At the r²SCAN level, CoLi$_{2}$S$_{2}$ in Cm shows a ρ of 2.62 g/cm^3 and a cohesive energy per atom of 3.77 eV/atom.
At the GGA-PBE level, Sr$_{4}$LiB$_{3}$N$_{6}$ in Im-3m shows a ρ of 3.76 g/cm^3, a decomposition energy (negative if stable) of -38 meV per atom and a cohesive energy per atom of 5.26 eV/atom. Experiment gives it a density of 3.797 g/cm³ (cubic, X-ray density).
At the r²SCAN level, Nb$_{4}$BCS$_{2}$ in P-3m1 shows a ρ of 6.79 g/cm^3, a decomposition energy (negative if stable) of 9 meV per atom, a cohesive energy per atom of 6.66 eV/atom and an electronic DOS g(E$_{F}$) of 0.37 per eV per atom.
According to r²SCAN+rVV10, sodium hydrosulfide (NaSH) in Imm2 has a ρ of 1.83 g/cm^3, a decomposition energy (negative if stable) of 26 meV per atom and a cohesive energy per atom of 2.98 eV/atom. When NaSH (R-3m) is measured, the density is 1.79 g/cm³ (298 K).
At the GGA-PBE level, GdUO4 in I41/amd shows a ρ of 9.71 g/cm^3, a decomposition energy (negative if stable) of 29 meV per atom, a cohesive energy per atom of 7.13 eV/atom and an electronic DOS g(E$_{F}$) of 1.05 per eV per atom.
According to r²SCAN, BaCaO₆Ta₂ in P4/mmm has a ρ of 7.99 g/cm^3, a decomposition energy (negative if stable) of 122 meV per atom, a cohesive energy per atom of 6.78 eV/atom and an electronic DOS g(E$_{F}$) of 0.23 per eV per atom.
At the r²SCAN level, Cd$_{2}$PdNa in Cmcm shows a ρ of 6.86 g/cm^3, a cohesive energy per atom of 2.09 eV/atom and an electronic DOS g(E$_{F}$) of 0.297 per eV per atom.
At the GGA-PBEsol level, AlBP$_{2}$ in P-4m2 shows a ρ of 2.636 g/cm^3, a mean distance to the closest neighbouring atom of 2.110 Å, an average distance from B to its 4 nearest neighbors of 2.043 Å and an average distance from Al to its 4 nearest neighbors of 2.313 Å.
At the r²SCAN level, Ga$_{2}$NiZr$_{6}$ in P-62m shows a ρ of 6.90 g/cm^3, a decomposition energy (negative if stable) of 11 meV per atom, a cohesive energy per atom of 5.39 eV/atom and an electronic DOS g(E$_{F}$) of 1.07 per eV per atom.
According to r²SCAN, GaInMnS$_{4}$ in P3m1 has a ρ of 3.94 g/cm^3, a decomposition energy (negative if stable) of 89 meV per atom, a cohesive energy per atom of 3.71 eV/atom and an electronic DOS g(E$_{F}$) of 0.14 per eV per atom.
At the r²SCAN+rVV10 level, tantalum carbosulfide (Ta$_{2}$CS$_{2}$) in R3m shows a ρ of 8.83 g/cm^3, a cohesive energy per atom of 6.94 eV/atom and an electronic DOS g(E$_{F}$) of 0.247 per eV per atom.
According to r²SCAN+rVV10, Cs4PdTe2 in R-3m has a ρ of 4.44 g/cm^3, a decomposition energy (negative if stable) of 85 meV per atom and a cohesive energy per atom of 2.79 eV/atom.
At the r²SCAN level, Zn$_{4}$KP$_{3}$ in R-3m shows a ρ of 4.10 g/cm^3, a decomposition energy (negative if stable) of -8 meV per atom and a cohesive energy per atom of 2.52 eV/atom.
At the r²SCAN+rVV10 level, CaBeB$_{4}$H$_{16}$ in P-4 shows a ρ of 1.01 g/cm^3 and a cohesive energy per atom of 3.35 eV/atom.
According to r²SCAN+rVV10, titanium(III) oxide (Ti$_{2}$O$_{3}$) in Immm has a ρ of 4.58 g/cm^3, a decomposition energy (negative if stable) of 25 meV per atom, a cohesive energy per atom of 6.89 eV/atom and an electronic DOS g(E$_{F}$) of 0.47 per eV per atom. Experiment gives Ti2O3 (R-3c) a cohesive energy of 6.666 eV per atom. Experiment gives Ti2O3 (hexagonal, R-3c) a density of 4.6 g/cm³ (theoretical density).
At the r²SCAN level, ReLaN$_{3}$ in Pm-3m shows a ρ of 9.90 g/cm^3, a decomposition energy (negative if stable) of -76 meV per atom and an electronic DOS g(E$_{F}$) of 0.20 per eV per atom.
According to r²SCAN, Ti$_{3}$GeN$_{2}$ in R3m has a ρ of 5.82 g/cm^3, a decomposition energy (negative if stable) of 34 meV per atom, a cohesive energy per atom of 6.08 eV/atom and an electronic DOS g(E$_{F}$) of 0.40 per eV per atom.
According to r²SCAN, CoFeMn in Pnma has a ρ of 7.69 g/cm^3, a cohesive energy per atom of 4.27 eV/atom and an electronic DOS g(E$_{F}$) of 0.59 per eV per atom.
According to r²SCAN, IrRuNb$_{2}$Ge$_{2}$ in Pmc2$_{1}$ has a ρ of 11.13 g/cm^3, a cohesive energy per atom of 6.20 eV/atom and an electronic DOS g(E$_{F}$) of 0.72 per eV per atom.
According to rev-vdW-DF2, InTlTeSe in Cm has a ρ of 6.48 g/cm^3 and a decomposition energy (negative if stable) of 43 meV per atom.
According to r²SCAN, lead tellurite (PbTeO$_{3}$) in R3c has a ρ of 7.09 g/cm^3, a decomposition energy (negative if stable) of 92 meV per atom and a cohesive energy per atom of 3.85 eV/atom. Experiment gives PbTeO3 (matthiasweilite, triclinic, P-1) a density of 7.314 g/cm³ (X-ray density).
According to r²SCAN+rVV10, ScCsS$_{2}$ in P6$_{3}$/mmc has a ρ of 3.95 g/cm^3, a decomposition energy (negative if stable) of -33 meV per atom and a cohesive energy per atom of 4.80 eV/atom.
At the GGA-PBE level, Zr$_{2}$Mg$_{3}$Sb$_{3}$ in P6$_{3}$/mcm shows a ρ of 5.39 g/cm^3, a decomposition energy (negative if stable) of 133 meV per atom, a cohesive energy per atom of 3.47 eV/atom and an electronic DOS g(E$_{F}$) of 0.58 per eV per atom.
According to r²SCAN, Hf3Mo2Si3 in P63/mcm has a ρ of 10.21 g/cm^3, a cohesive energy per atom of 6.26 eV/atom and an electronic DOS g(E$_{F}$) of 0.33 per eV per atom.